Q: What does r2SCAN+U give for AgFeO3 (R-3)?
A: The N(E$_{F}$) is 0.14 per eV per atom.

Task: estimate the r²SCAN result for La2Co2P2N (C2/m).
Answer: N(E$_{F}$) 0.70 per eV per atom

Q: What does r²SCAN give for WFeNi2 (I-4m2)?
A: The N(E$_{F}$) is 0.88 per eV per atom.

Task: estimate the r2SCAN+rVV10 result for Ba2SrMgO (P4/mmm).
Answer: N(E$_{F}$) 0.45 per eV per atom

Task: estimate the r²SCAN result for Au4 Sc1 Si2 (Cmmm).
Answer: N(E$_{F}$) 0.30 per eV per atom

Q: What does r²SCAN give for Ba2LaF8 (I4/mmm)?
A: The N(E$_{F}$) is 0.50 per eV per atom.

Task: estimate the r²SCAN result for Ir1 Rh2 Y4 (R$\bar{3}$m).
Answer: N(E$_{F}$) 0.50 per eV per atom

Q: What does r²SCAN give for Ag1 Ba5 Ir1 (C2/c)?
A: The N(E$_{F}$) is 0.62 per eV per atom.

Q: What does r²SCAN give for ScNiPdGa (F-43m)?
A: The N(E$_{F}$) is 0.52 per eV per atom.

Task: estimate the r²SCAN result for Ag3 Bi1 F8 (P2).
Answer: N(E$_{F}$) 0.055 per eV per atom

Q: What does r²SCAN give for Mn1 Sb1 Sn1 (Fmmm)?
A: The N(E$_{F}$) is 0.49 per eV per atom.

Task: estimate the r²SCAN result for Al1 La3 Sn2 (Pnma).
Answer: N(E$_{F}$) 0.53 per eV per atom

Task: estimate the r²SCAN result for Mo3 Nb4 V2 (P$\bar{3}$m1).
Answer: N(E$_{F}$) 0.90 per eV per atom

Task: estimate the r²SCAN result for Ag3 Zn5 (Cmmm).
Answer: N(E$_{F}$) 0.21 per eV per atom

Task: estimate the r²SCAN result for Ni1 Pd4 V1 (C2/m).
Answer: N(E$_{F}$) 0.87 per eV per atom

Task: estimate the r²SCAN result for Co1 Sn2 Ti6 (P$\bar{6}$2m).
Answer: N(E$_{F}$) 0.51 per eV per atom